r2SCAN+rVV10 predicts that Cs$_{2}$Au$_{3}$Bi$_{5}$ (100) (No. 72) has an electron work function of 2.07 eV.
PBEsol+DMFT gives CuCo$_{2}$Sn$_{2}$ (No. 51) ((100) biaxial strain, ε = +1.6%) a long-time d-shell moment in the paramagnet (maximum over sites) of 0.279 μ_B, a largest instantaneous d-shell magnetic moment of 1.386 μ_B and a quasiparticle mass enhancement 1/Z of 1.503.
r2SCAN+U shifted to the HSE06 gap gives K$_{2}$Fe(CO$_{3}$)$_{2}$ (No. 12) a static refractive index n(0) of 1.67, a high-frequency dielectric constant of 2.79, a n(589 nm) of 1.69, an optical anisotropy Δn in the long-wavelength limit of 0.173, an optical birefringence at 589 nm of 0.186 and an Abbe number (ν$_{d}$) of 47.
r²SCAN predicts that ZrB12H12 (C2/c) has a hole DOS effective mass of 2.3 mₑ, an effective density of states in the valence band at room temperature of 8.8e+19 cm^-3 and an energy offset ΔE to the next same-spin valence band of 0.86 eV.
r²SCAN gives Rh$_{2}$ZrSb (No. 194) a small-sphere absorption in water over the 400–700 nm range of 9.6 μm²/μm³ and a small-sphere absorption in water over the 700–1350 nm range of 5.1 μm²/μm³.
r²SCAN gives Nb$_{3}$Ru (No. 225) an electron occupation of the 4d subshell per niobium atom of 4.2, a DOS-weighted average of E − E$_{F}$ over occupied Nb 4d states of -2.17 eV, an electron occupation of the 4d subshell per ruthenium atom of 7.2 and a DOS-weighted average of E − E$_{F}$ over occupied Ru 4d states of -2.88 eV.
r2SCAN+rVV10 with HSE06 band edges predicts that a Te-on-Br substitution in Ta$_{3}$SBr$_{7}$ (No. 8) (at (0.44, 0, 0.27), Wyckoff 2a) has a (+/0) defect level above the top of the valence band of 0.04 eV, a (+/0) defect level below the bottom of the conduction band of 1.55 eV, a (0/-) defect level above the top of the valence band of 0.93 eV and a (0/-) defect level below the bottom of the conduction band of 0.65 eV.
r2SCAN+rVV10 gives CaGd$_{2}$Te$_{4}$ (No. 10) an electron occupation of the 5d subshell per gadolinium atom of 1.9, an electron occupation of the 4f subshell per gadolinium atom of 7.1, a normalized first moment of the occupied Gd 4f projected density of states about the VBM of -5.21 eV, an electron occupation of the 5s subshell per tellurium atom of 1.7, a normalized first moment of the occupied Te 5s projected density of states about the VBM of -10.36 eV and an electron occupation of the 5p subshell per tellurium atom of 4.8.